Simulation summary

According to optB88-vdW, A15 Nb₃In has a unit cell volume of 151.2 Å³ and a number of formula units Z of 2.
According to MACE-MPA-0 (machine-learned potential), AgZnAsO₄ [I-4] has a unit cell volume (14 atoms) of 219.4 Å³.
According to PBE, Y₂Sc₂Al₃N₇ [R-3m] has a unit cell volume (hexagonal axes, 42 atoms) of 466.8 Å³.
According to LDA, MgCd₃SeTe₃ [P3m1] has a unit cell volume of 255.2 Å³ and a number of formula units Z of 1.
According to r²SCAN, CaCr₄C₄ [I4/m] has a unit cell volume of 194.2 Å³, a number of atoms in the cell of 18 and a volume per atom of 10.79 Å³.
According to rVV10, Sb₄TeSe₃Br₄ [P3m1] has a unit cell volume of 377.6 Å³ and a number of atoms in the cell of 12.
According to r²SCAN+D3(BJ), CdGa₂O₄ spinel has a unit cell volume of 634.1 Å³ and a number of formula units Z of 8.
According to r²SCAN, Li₂NpS₃ [Cmmm] has a unit cell volume of 259.3 Å³, a number of formula units Z of 2 and a volume per atom of 21.61 Å³.
According to PET-OMat-S (machine-learned potential), TiNbO4 [Pmn21] has a unit cell volume of 138.0 Å³, a number of formula units Z of 2 and a volume per atom of 11.50 Å³.
According to PET-MAD-S 1.6 (machine-learned potential), SrAlGeH [P3m1] has a unit cell volume of 77.61 Å³ and a number of formula units Z of 1.
According to MACE-MPA-0 (a learned potential that was trained on PBE), at its own relaxed structure and not DFT's, B20 PtAl has a unit cell volume (8 atoms) of 117.3 Å³.
At the r²SCAN level, β-MoB [Cmcm] shows a unit cell volume of 82.39 Å³ and a number of formula units Z of 4.